crystal; space group; case; method; remark; result
Ru5Ta6Ti; Cmmm; -; r2SCAN meta-GGA; -; density of states at the Fermi level 0.66 per eV per atom
Zn4O3S; I-42m; -; r²SCAN with spin–orbit coupling; -; relaxation-time-normalized electrical conductivity of the undoped crystal at 900 K 0.0031 ×10¹⁸ per Ω m s
copper bismuthate; P4/ncc; O vacancy migration, ion charge: -2, path: the easiest; r²SCAN on a learned potential's paths; -; migration energy 0.68 eV
Al2SbAs; P-4m2; -; r²SCAN+rVV10; -; "(s11 + s12) at T = 0 K 9.91 1/TPa; s13(0 K) -4.77 1/TPa; s33(0 K) 14.7 1/TPa"
Al5Pd2Mg; Immm; -; r2SCAN meta-GGA; -; "second-order elastic constant C11 93.1 GPa; second-order elastic constant C12 76.1 GPa; second-order elastic constant C13 99.2 GPa; second-order elastic constant C22 171 GPa; second-order elastic constant C23 72.4 GPa; second-order elastic constant C33 111 GPa"
ordered Sr3Si0.75Ge0.25O; Pm; uniaxial [001] strain of -3%; r2SCAN meta-GGA; -; "hole effective mass mh* harmonically averaged over directions 0.184 m_e; strain-induced change in total energy 6.270 meV per atom; uniaxial stress σ (positive in tension) -2.616 GPa"
InSrSe2; P4/mmm; -; r²SCAN+rVV10; -; "shortest In–Se bond length 3.03 Å; shortest Sr–Se bond length 3.03 Å"
Sn5MgTe6; C2/m; (010) slab, Sn2Te2-terminated, with MgSnTe2 beneath; r²SCAN+rVV10; -; "out-of-plane displacement of outer tellurium atoms (positive away from the slab centre) -0.03 Å; out-of-plane displacement of outer tin atoms (positive away from the slab centre) -0.18 Å"
C14H14N4O6; P-1; -; r²SCAN+rVV10; -; "number of electrons in occupied 2p states per N atom 3.7; band center ε_2p − E_VBM of occupied N states -6.17 eV"
a-Sn-In-Mg-O (cation ratio Sn:In:Mg = 50:29:21); -; -; r²SCAN with HSE06's shift; a learned potential made the glass; index of refraction (n) for 633 nm light 2.028
PbLa2SnO6; R3; -; DFT (PBEsol); -; "density ρ 7.136 g/cm^3; mean nearest-neighbour (NN) spacing 2.168 Å; lattice parameter along the a axis 5.882 Å; lattice parameter c 32.61 Å; mean bond length at the La site for 3-fold coordination 2.390 Å"
delafossite CuAlO2; R-3m; -; vdW-DF; -; "computed widest band gap in the vicinity of the Fermi level 1.766 eV; computed energy gap between occupied and unoccupied states 1.766 eV"
tetragonal YSi2(001) deposited on B2 HoRh(110); -; -; r²SCAN+rVV10; -; "ideal work of separation 2.97 J/m2; d_min (film–substrate) 2.28 Å; Φ(YSi2) − Φ(HoRh) 0.742 eV"
SnSb2Se2Te2; I-4m2; -; DFT (PBEsol); -; formation energy -0.12 eV/atom
CoCeGe3; I4mm; -; r2SCAN meta-GGA; -; "number of electrons in occupied 4s states per Ge atom 1.4; occupied Ge 4s band centre relative to EF -8.65 eV; number of electrons in occupied 4p states per Ge atom 2.6; occupied Ge 4p band centre relative to EF -3.48 eV"
Nb2MgSi; Pmc21; -; r2SCAN meta-GGA; -; computed band gap Eg 0.00 eV